Sr2ScSbO6 (space group I4/m) | HSE06 | theoretical min. direct gap: 5.65 eV | theoretical electronic band gap Eg with SOC included: 5.65 eV | theoretical smallest same-k valence-to-conduction gap with SOC: 5.65 eV
Co3PtAl4 (space group P4/mmm) | r²SCAN | worst-axis ρ0λ: 17.0 ×10⁻¹⁶ Ω m²
powellite (calcium molybdenum oxide), small hole polaron | r²SCAN | polaron self-trapping energy: 0.41 eV | Et − Ev: 1.33 eV | distortion energy E_dist: 0.92 eV | migration barrier: 0.08 eV
Na2Cr2SnSe6 (space group C2/m) | r²SCAN | Vzz at the Na nucleus: -0.33 ×10²¹ V/m² | electric field gradient asymmetry η at the sodium nucleus: 0.21 | abs(CQ) for Na: 0.827 MHz | highest nuclear quadrupole resonance frequency of sodium: 0.417 MHz | Vzz at the Cr nucleus: 0.33 ×10²¹ V/m² | electric field gradient asymmetry η at the chromium nucleus: 0.28